Simulation summary

ZnBe2Cl6 (space group C2/c, #15)
functional: r2SCAN+SOC
spin splitting of the valence band: 0.00 meV
k-linear spin-splitting coefficient of the valence band: 0.00 eV Å
SOC-induced conduction-band spin splitting: 0.00 meV
spin-splitting strength α in the conduction band: 0.00 eV Å

RbBCl4 (space group P-42_1c, #114)
functional: r2SCAN+SOC
spin splitting of the valence band: 17 meV
k-linear spin-splitting coefficient of the valence band: 0.10 eV Å
SOC-induced conduction-band spin splitting: 0.00 meV

LiMgScBr6 (space group P-31c, #163)
functional: r2SCAN+SOC
spin splitting of the valence band: 0.00 meV
k-linear spin-splitting coefficient of the valence band: 0.00 eV Å
SOC-induced conduction-band spin splitting: 0.00 meV
spin-splitting strength α in the conduction band: 0.00 eV Å

wurtzite-derived ZnTiN2
functional: r2SCAN+SOC
spin splitting of the valence band: 5 meV
SOC-induced conduction-band spin splitting: 2 meV

Cs2Au2ThSe4 (space group C2/m, #12)
functional: r2SCAN+SOC
spin splitting of the valence band: 0.00 meV
k-linear spin-splitting coefficient of the valence band: 0.00 eV Å
SOC-induced conduction-band spin splitting: 0.00 meV
spin-splitting strength α in the conduction band: 0.00 eV Å

La2Ce2O7 (space group Fd-3m)
functional: r2SCAN+SOC
spin splitting of the valence band: 0.00 meV
k-linear spin-splitting coefficient of the valence band: 0.00 eV Å
SOC-induced conduction-band spin splitting: 0.00 meV
spin-splitting strength α in the conduction band: 0.00 eV Å

AsOBr (space group C2)
functional: r2SCAN+SOC
spin splitting of the valence band: 12 meV
k-linear spin-splitting coefficient of the valence band: 0.11 eV Å
SOC-induced conduction-band spin splitting: 10 meV
spin-splitting strength α in the conduction band: 0.14 eV Å

RbMgAuS2 (space group Cmme, #67)
functional: r2SCAN+SOC
spin splitting of the valence band: 0.00 meV
k-linear spin-splitting coefficient of the valence band: 0.00 eV Å
SOC-induced conduction-band spin splitting: 0.00 meV
spin-splitting strength α in the conduction band: 0.00 eV Å

LiY2AgSe4 (space group P2/m, #10)
functional: r2SCAN+SOC
spin splitting of the valence band: 0.00 meV
k-linear spin-splitting coefficient of the valence band: 0.00 eV Å
SOC-induced conduction-band spin splitting: 0.00 meV
spin-splitting strength α in the conduction band: 0.00 eV Å

K2TlLaBr6 (space group R3, #146)
functional: r2SCAN+SOC
spin splitting of the valence band: 0.00 meV
k-linear spin-splitting coefficient of the valence band: 0.09 eV Å
SOC-induced conduction-band spin splitting: 31 meV

Rb2AuAs (space group Cmcm, #63)
functional: r2SCAN+SOC
spin splitting of the valence band: 0.00 meV
k-linear spin-splitting coefficient of the valence band: 0.00 eV Å
SOC-induced conduction-band spin splitting: 0.00 meV
spin-splitting strength α in the conduction band: 0.00 eV Å

Na2CuRhCl6 (space group R3)
functional: r2SCAN+SOC
spin splitting of the valence band: 0.00 meV
k-linear spin-splitting coefficient of the valence band: 0.09 eV Å
SOC-induced conduction-band spin splitting: 0.00 meV

Na2TlGaSe4 (space group I-42m, #121)
functional: r2SCAN+SOC
spin splitting of the valence band: 22 meV
SOC-induced conduction-band spin splitting: 2 meV

Ca3ZrSi2O9 (space group P2_1/c, #14)
functional: r2SCAN+SOC
spin splitting of the valence band: 0.00 meV
k-linear spin-splitting coefficient of the valence band: 0.00 eV Å
SOC-induced conduction-band spin splitting: 0.00 meV
spin-splitting strength α in the conduction band: 0.00 eV Å

RbGeBr3 (space group R3m, #160)
functional: r2SCAN+SOC
spin splitting of the valence band: 4 meV
k-linear spin-splitting coefficient of the valence band: 0.43 eV Å
conduction-band split-off energy: 0.16 eV
SOC-induced conduction-band spin splitting: 0.00 meV

LaSb3S6 (space group P2_1/m, #11)
functional: r2SCAN+SOC
spin splitting of the valence band: 0.00 meV
k-linear spin-splitting coefficient of the valence band: 0.00 eV Å
SOC-induced conduction-band spin splitting: 0.00 meV
spin-splitting strength α in the conduction band: 0.00 eV Å

(H3O)K(HSO4)2 (space group P2_1/c, #14)
functional: r2SCAN+SOC
spin splitting of the valence band: 0.00 meV
k-linear spin-splitting coefficient of the valence band: 0.00 eV Å
SOC-induced conduction-band spin splitting: 0.00 meV
spin-splitting strength α in the conduction band: 0.00 eV Å

Sr3(SH)4S (space group P-3m1, #164)
functional: r2SCAN+SOC
spin splitting of the valence band: 0.00 meV
k-linear spin-splitting coefficient of the valence band: 0.00 eV Å
SOC-induced conduction-band spin splitting: 0.00 meV
spin-splitting strength α in the conduction band: 0.00 eV Å

ReF7 (space group P-1)
functional: r2SCAN+SOC
spin splitting of the valence band: 0.00 meV
k-linear spin-splitting coefficient of the valence band: 0.00 eV Å
SOC-induced conduction-band spin splitting: 0.00 meV
spin-splitting strength α in the conduction band: 0.00 eV Å

Na2BiAcF8 (space group Pmmm, #47)
functional: r2SCAN+SOC
spin splitting of the valence band: 0.00 meV
k-linear spin-splitting coefficient of the valence band: 0.00 eV Å
SOC-induced conduction-band spin splitting: 0.00 meV
spin-splitting strength α in the conduction band: 0.00 eV Å

CaHfSiO5 (space group C2/c)
functional: r2SCAN+SOC
spin splitting of the valence band: 0.00 meV
k-linear spin-splitting coefficient of the valence band: 0.00 eV Å
SOC-induced conduction-band spin splitting: 0.00 meV
spin-splitting strength α in the conduction band: 0.00 eV Å

PdPTe (space group Pbcn, #60)
functional: r2SCAN+SOC
spin splitting of the valence band: 0.00 meV
k-linear spin-splitting coefficient of the valence band: 0.00 eV Å
SOC-induced conduction-band spin splitting: 0.00 meV
spin-splitting strength α in the conduction band: 0.00 eV Å

K2Pb(SeO4)2 (space group R-3m, #166)
functional: r2SCAN+SOC
spin splitting of the valence band: 0.00 meV
k-linear spin-splitting coefficient of the valence band: 0.00 eV Å
SOC-induced conduction-band spin splitting: 0.00 meV
spin-splitting strength α in the conduction band: 0.00 eV Å

LiTlSrO3 (space group P2_1/m, #11)
functional: r2SCAN+SOC
spin splitting of the valence band: 0.00 meV
k-linear spin-splitting coefficient of the valence band: 0.00 eV Å
SOC-induced conduction-band spin splitting: 0.00 meV
spin-splitting strength α in the conduction band: 0.00 eV Å

Rb5LiNiSi2O8 (space group C2/c, #15)
functional: r2SCAN+SOC
spin splitting of the valence band: 0.00 meV
k-linear spin-splitting coefficient of the valence band: 0.00 eV Å
SOC-induced conduction-band spin splitting: 0.00 meV
spin-splitting strength α in the conduction band: 0.00 eV Å

YGaS3 (space group Ama2, #40)
functional: r2SCAN+SOC
spin splitting of the valence band: 0.00 meV
SOC-induced conduction-band spin splitting: 0.00 meV

K3La2InS6 (space group C2/m, #12)
functional: r2SCAN+SOC
spin splitting of the valence band: 0.00 meV
k-linear spin-splitting coefficient of the valence band: 0.00 eV Å
SOC-induced conduction-band spin splitting: 0.00 meV
spin-splitting strength α in the conduction band: 0.00 eV Å

BaYAuSe3 (space group Cmcm, #63)
functional: r2SCAN+SOC
spin splitting of the valence band: 0.00 meV
k-linear spin-splitting coefficient of the valence band: 0.00 eV Å
SOC-induced conduction-band spin splitting: 0.00 meV
spin-splitting strength α in the conduction band: 0.00 eV Å

BaCa2WN4 (space group Pbca, #61)
functional: r2SCAN+SOC
spin splitting of the valence band: 0.00 meV
k-linear spin-splitting coefficient of the valence band: 0.00 eV Å
SOC-induced conduction-band spin splitting: 0.00 meV
spin-splitting strength α in the conduction band: 0.00 eV Å

SrCoIO6 (space group P312, #149)
functional: r2SCAN+SOC
spin splitting of the valence band: 61 meV
SOC-induced conduction-band spin splitting: 11 meV

Re2O5(SO4)2 (space group Pbcm, #57)
functional: r2SCAN+SOC
spin splitting of the valence band: 0.00 meV
k-linear spin-splitting coefficient of the valence band: 0.00 eV Å
SOC-induced conduction-band spin splitting: 0.00 meV
spin-splitting strength α in the conduction band: 0.00 eV Å

K4Au6S5 (space group P-62c, #190)
functional: r2SCAN+SOC
spin splitting of the valence band: 0.00 meV
SOC-induced conduction-band spin splitting: 0.00 meV